Simulation summary

| crystal | space group | method | result |
|---|---|---|---|
| Rh2DySi2 | I4/mmm, tetragonal | GGA-PBEsol | cell volume V 159.9 Å³; number of atoms in the cell 10 |
| InAlSb2 | R3m | r2SCAN meta-GGA | cell volume V (hexagonal axes) 773.9 Å³; number of formula units Z 6 |
| tetragonal Fe2B | I4/mcm | MACE-MPA-0 (machine-learned potential) | cell volume V 108.3 Å³; number of atoms in the cell 12; volume per atom 9.023 Å³ |
| WTa2Ge3Si3 | C2, monoclinic | PET-MAD-S 1.6 (machine-learned potential) | cell volume V (18 atoms) 264.7 Å³ |
| K3GeO3NH2 | P-1, triclinic | r2SCAN meta-GGA | cell volume V 295.0 Å³; number of formula units Z 2; volume per atom 14.75 Å³ |
| AlAu3Y | P21/m, monoclinic | r2SCAN meta-GGA | cell volume V 193.7 Å³; number of atoms in the cell 10 |
| anatase TiO2 | - | GGA-PBE | cell volume V 140.3 Å³; number of formula units Z 4 |
| LuYSc2O6 | P4/mmm | GGA-PBE | cell volume V (10 atoms) 128.3 Å³ |
| BiCuLi2 | F-43m, cubic | PET-OMat-S (machine-learned potential) | cell volume V 278.8 Å³; number of formula units Z 4 |
| SnCd2SSe2 | P-3m1, trigonal | r2SCAN+rVV10 | cell volume V (6 atoms) 138.8 Å³; volume per atom 23.13 Å³ |
| Nb2C | Pnnm, orthorhombic | GGA-PBEsol | cell volume V (Z = 2) 81.98 Å³; volume per atom 13.66 Å³ |
| BaPd5Ge3 | Cmcm | r2SCAN meta-GGA | cell volume V 677.2 Å³; number of formula units Z 4 |
| YKSe2 | R3m, rhombohedral | GGA-PBEsol | cell volume V (hexagonal axes) 339.2 Å³; number of atoms in the cell 12 |
| PdHf6Ge2 | P-62m, hexagonal | r2SCAN meta-GGA | cell volume V 176.1 Å³; number of formula units Z 1 |
| Tl2MgSc4S8 | P2/m | r2SCAN+rVV10 | cell volume V (15 atoms) 323.2 Å³ |
| CsBe4As3 | P4/mmm | AM05 | cell volume V 148.0 Å³; number of formula units Z 1 |
| NbP2O7 | P-1, triclinic | r2SCAN meta-GGA | cell volume V (20 atoms) 316.2 Å³ |
| antiperovskite Co4N | - | GGA-PBE | cell volume V (5 atoms) 51.50 Å³; volume per atom 10.30 Å³ |
| Pt5Mo | P4/mmm, tetragonal | r2SCAN meta-GGA | cell volume V (Z = 1) 91.76 Å³; volume per atom 15.29 Å³ |
| B2 FeCo | Pm-3m, cubic | GGA-PBEsol | cell volume V (2 atoms) 21.92 Å³ |
| Sr3CoInO6 | R-3c | r2SCAN+U | cell volume V (hexagonal axes, 66 atoms) 881.1 Å³; volume per atom 13.35 Å³ |
| Zr3Nb2Zn3 | P63/mcm | GGA-PBE | cell volume V 297.0 Å³; number of atoms in the cell 16; volume per atom 18.56 Å³ |
| W3TiCN3 | P-6m2, hexagonal | BEEF-vdW | cell volume V (8 atoms) 81.84 Å³; volume per atom 10.23 Å³ |
| CaMgNi4 | F-43m | LAK | cell volume V (Z = 4) 351.7 Å³ |
| Mg2SiO4 | Pbam, orthorhombic | SevenNet-l3i5 (machine-learned potential) | cell volume V (Z = 2) 127.1 Å³; volume per atom 9.079 Å³ |
| Sb4O4TeS | Cmmm | HSE06 hybrid DFT | cell volume V 344.1 Å³; number of formula units Z 2 |
| Ti2BS | P63/mmc | r2SCAN meta-GGA | cell volume V (8 atoms) 106.2 Å³ |
| C14 Mn2Ti | - | GGA-PBE | cell volume V (Z = 4) 152.0 Å³ |
| WCaO3 | Imma, orthorhombic | SevenNet-0 (machine-learned potential) | cell volume V 257.1 Å³; number of formula units Z 4 |
| K3SnSe3 | P21/c | r2SCAN meta-GGA | cell volume V (28 atoms) 947.0 Å³; volume per atom 33.82 Å³ |
| Gd16O21 | R3, rhombohedral | r2SCAN meta-GGA | cell volume V (hexagonal axes, 111 atoms) 1899 Å³; volume per atom 17.11 Å³ |
| SnInCuS4 | P4322, tetragonal | r2SCAN+rVV10 | cell volume V 574.8 Å³; number of formula units Z 4 |